Simulation summary

1. tetragonal BaPt$_{2}$Ge$_{2}$ (I4/mmm): DFT (r2SCAN) unit cell volume (10 atoms) 215.2 Å³
2. tetragonal Mn$_{3}$IrH (P-4m2): DFT (r2SCAN) volume of the conventional unit cell (Z = 1) 57.55 Å³
3. orthorhombic Sc$_{3}$CP (Cmcm): DFT-PBEsol cell volume 322.2 Å³, number of formula units Z 4
4. monoclinic Bi$_{2}$Mo$_{3}$O$_{12}$ (dibismuth trimolybdenum dodecaoxide) (P2$_{1}$/c): PBE+U unit-cell volume (68 atoms) 1010 Å³
5. monoclinic MnFeP$_{2}$ (Cc): DFT-PBEsol conventional cell volume 357.7 Å³, number of atoms in the cell 32
6. tetragonal Mg$_{2}$ZnN$_{2}$ (I4/mmm): DFT (r2SCAN) volume of the unit cell 159.0 Å³, number of atoms in the cell 10
7. orthorhombic Ga$_{5}$Al$_{3}$Sb$_{8}$ (Amm2): DFT-PBEsol unit cell volume 923.8 Å³, number of formula units Z 2
8. tetragonal CsAgCaTe$_{2}$ (I-4m2): PET-OMat-S+D3(BJ) (machine-learned potential) cell volume 355.8 Å³, number of formula units Z 2, volume per atom 35.58 Å³
9. orthorhombic HfTa$_{2}$VO$_{8}$ (C222): PET-OMat-S (machine-learned potential) cell volume V (24 atoms) 323.6 Å³
10. KHfAsSe (R3m): DFT (r2SCAN) cell volume (hexagonal axes, 12 atoms) 310.4 Å³
11. triclinic Al$_{3}$AuO$_{6}$ (P-1): DFT-PBEsol conventional cell volume (Z = 1) 100.7 Å³, volume per atom 10.07 Å³
12. cubic Ca$_{2}$SnO$_{4}$ (calcium orthostannate) (Fd-3m): hybrid DFT (HSE06) unit cell volume (56 atoms) 801.9 Å³, volume per atom 14.32 Å³
13. monoclinic RbNaZnS$_{2}$ (C2/c): hybrid DFT (HSE06) volume of the conventional unit cell 515.9 Å³, number of formula units Z 4
14. cubic Mn$_{3}$Si (trimanganese silicide) (Fm-3m): vdW-DF-cx volume of the conventional unit cell (16 atoms) 172.3 Å³
15. BaSrTa2O6 (P4/mmm): SevenNet-l3i5 (machine-learned potential) unit cell volume 137.8 Å³, number of formula units Z 1
16. monoclinic PbZrO$_{3}$ (lead zirconate) (P2$_{1}$/c): hybrid DFT (HSE06) conventional cell volume (20 atoms) 327.4 Å³